{"formula": "B1 Ga3 P4", "sg": "P-4m2, No. 115", "xc": "r2SCAN meta-GGA", "hole conductivity effective mass (directional harmonic mean) [m₀]": 0.241}
{"formula": "C2 K1 Ni1 O6", "sg": "R-3, No. 148", "xc": "r²SCAN+U", "free-carrier plasma energy without interband screening [eV]": 1.37, "smallest principal Drude plasma energy ħω_p [eV]": 0.10, "lowest bulk plasmon energy [eV]": 0.97, "width of the transparent window on the high-energy side of the plasmon [eV]": 0.09, "α_s (opaque sample) [%]": 88, "luminous transmittance of a 10 nm thick film [%]": 92}
{"formula": "ZrP2Se6", "sg": "R3", "case": "electrons", "xc": "r²SCAN + spin-orbit coupling", "S (900 K, doping 1e+18 cm⁻³) [uV/K]": -764, "S (900 K, doping 1e+19 cm⁻³) [uV/K]": -566, "S (900 K, doping 1e+20 cm⁻³) [uV/K]": -368, "S (900 K, doping 1e+21 cm⁻³) [uV/K]": -168}
{"formula": "Al1 Ga1 N2", "sg": "P3m1, No. 156", "xc": "r2SCAN meta-GGA", "density ρ [g/cm3]": 4.75, "ΔE vs. competing phases [meV/atom]": 8, "E_coh per atom [eV atom⁻¹]": 5.14}
{"formula": "As3 Be2 P1 Sn2", "sg": "C2, No. 5", "case": "n-type conduction", "xc": "r²SCAN + spin-orbit coupling", "remark": "The undoped crystal's own electrons and holes change the coefficient by 10 μV/K or more up to 10¹⁸ per cm³ at 900 K, and the second set's often at heavier doping and lower temperature too. Those values hang on the gap, and on giving electrons and holes the same relaxation time. r2SCAN usually makes a gap too narrow. HSE06 gives these bands a gap of 1.26 eV", "S (600 K, doping 1e+18 cm⁻³) [uV/K]": -546, "S (600 K, doping 1e+19 cm⁻³) [uV/K]": -350, "S (600 K, doping 1e+20 cm⁻³) [uV/K]": -174, "S (600 K, doping 1e+21 cm⁻³) [uV/K]": -94}
{"formula": "Ac2 Ca1 O6 Pt1", "sg": "P2_1/c, No. 14", "xc": "r2SCAN meta-GGA", "hull distance [meV/atom]": 0.0, "E_coh per atom [eV atom⁻¹]": 5.96, "density ρ [g/cm3]": 9.06, "SOC-corrected formation energy [eV atom⁻¹]": -2.782}
{"formula": "Sc3Co2In", "sg": "P4/mmm", "xc": "r2SCAN meta-GGA", "formation enthalpy [eV atom⁻¹]": -0.41}
{"formula": "MgMn4Si8O22", "sg": "P-1", "xc": "HSE06 hybrid DFT", "theoretical E_g^dir [eV]": 1.53}
{"formula": "Cu3AsSe2S2", "sg": "Fmm2", "xc": "r2SCAN meta-GGA", "R(450 nm) [%]": 36, "R(550 nm) [%]": 32, "R(633 nm) [%]": 31, "R(650 nm) [%]": 31}
{"formula": "Hf1 Mn1 Ti4", "sg": "C2/m, No. 12", "xc": "r2SCAN meta-GGA", "mean Hf Bader volume [Å³]": 19.1, "mean Ti Bader volume [Å³]": 14.4, "mean Mn Bader volume [Å³]": 23.0}
{"formula": "Ca3 Ga2 Si2", "sg": "Immm, No. 71", "xc": "r2SCAN meta-GGA", "mean E_vac for a set of vacancies [eV]": 1.67}
{"formula": "Ge2 N4 Zr1", "sg": "P-3m1, No. 164", "xc": "r2SCAN meta-GGA", "compression modulus [GPa]": 99}
{"formula": "BaDy2NiO5", "sg": "Immm", "xc": "r²SCAN+U", "modulus of rigidity (G) [GPa]": 77.5, "E [GPa]": 198, "transverse contraction ratio": 0.28, "density ρ [g/cm3]": 8.12, "B [GPa]": 147, "elastic anisotropy index Aᵁ": 0.60}
{"formula": "alpha-gallium orthophosphate", "sg": "P3_121, No. 152", "case": "fluorine incorporated on the oxygen sublattice, site 6c at 0.13 0.73 0.8", "xc": "HSE06 hybrid DFT", "(+1/−1) thermodynamic transition level above the valence band edge [eV]": 4.66, "(+1/−1) thermodynamic transition level below the conduction band edge [eV]": 2.02}
{"formula": "RbBiCr4O14", "sg": "P21/c", "xc": "r²SCAN + spin-orbit coupling", "hole-band spin splitting [meV]": 0.00, "linear spin-splitting coefficient for holes [eV Å]": 0.00, "spin-orbit-induced spin splitting in the conduction band [meV]": 0.00, "spin-splitting strength α in the conduction band [eV Å]": 0.00}
{"formula": "Al1 Ba1 Ge1 Zn2", "sg": "Imm2, No. 44", "xc": "DFT (PBEsol)", "formation enthalpy [eV atom⁻¹]": -0.36}